compound; space group; method; volume of the conventional unit cell (Z = 1) [Å³]
cubic Ni3In; Pm-3m, #221; DFT-r2SCAN; 50.58